CrV$_2$MoN$_4$ (space group P3m1); r²SCAN; conventional cell volume: 69.95 Å³; number of atoms in the cell: 8
TaNb$_3$O$_{10}$ (space group Pm); PBE; cell volume (14 atoms): 250.3 Å³
Be$_2$STe (space group I$\bar{4}$2d); PET-OMat-S (machine-learned potential); cell volume: 290.9 Å³; number of formula units Z: 4
ZrMn6GaSn5 (space group P-6m2); HSE06; unit cell volume: 253.7 Å³; number of atoms in the cell: 13
VCrP (space group P$\bar{3}$1m); SevenNet-l3i5 (machine-learned potential) (remark: doubtful: it relaxed to a cell whose proportions differ from the given one's by over 8%); volume of the unit cell (18 atoms): 244.8 Å³; volume per atom: 13.60 Å³
In$_2$AlNP$_2$ (space group P3m1); rSCAN; cell volume V (6 atoms): 121.1 Å³; volume per atom: 20.19 Å³
Nb$_3$Ir$_2$ (space group P4/mmm); r²SCAN; unit cell volume: 164.2 Å³; number of formula units Z: 2
LiNpCu$_2$P$_2$ (space group P$\bar{3}$m1); r²SCAN; conventional cell volume (6 atoms): 91.62 Å³